Calculated properties

compound  symmetry  functional  result
TaNb3Sb4  Pmm2  PET-OMAD-S (machine-learned potential)  cell volume 166.0 Å³; number of atoms in the cell 8
Na2La2NCl5  I4/mmm  r2SCAN+D3(BJ)  volume of the unit cell (Z = 2) 542.8 Å³; volume per atom 27.14 Å³
W2Mo5  C2/m  MACE-MPA-0 (machine-learned potential)  cell volume V 220.9 Å³; number of atoms in the cell 14
Ruddlesden-Popper K3Mn2F7  -  r2SCAN  cell volume 375.4 Å³; number of formula units Z 2; volume per atom 15.64 Å³
copper  -  optB88-vdW  unit cell volume 47.67 Å³; number of atoms in the cell 4
LaPd2Pb  P4/mmm  PBEsol  conventional cell volume (4 atoms) 85.88 Å³
Pt2Pb5  R-3m  HISS+SOC  cell volume V (hexagonal axes, 21 atoms) 554.9 Å³
molybdenum diarsenide  P-6m2  PBEsol  volume of the unit cell 55.48 Å³; number of atoms in the cell 3
InB3N3P  Pmm2  PET-OMat-S+D3(BJ) (machine-learned potential)  unit-cell volume (Z = 1) 97.11 Å³
AgZn2AlS3O  Cm  r2SCAN+D4  volume of the conventional unit cell (16 atoms) 285.0 Å³
RhIrP  P4/nmm  r2SCAN  unit cell volume 84.54 Å³; number of atoms in the cell 6; volume per atom 14.09 Å³
Dy5Ge3C  P63/mcm  r2SCAN  unit cell volume (18 atoms) 401.6 Å³; volume per atom 22.31 Å³